Simulation summary

compound  symmetry  method  result
orthorhombic AlLuSi  Cmcm, No. 63  r²SCAN  conventional cell volume 220.8 Å³; number of atoms in the cell 12
Ga3Al3O8  Cm  r²SCAN  unit cell volume 612.6 Å³; number of atoms in the cell 56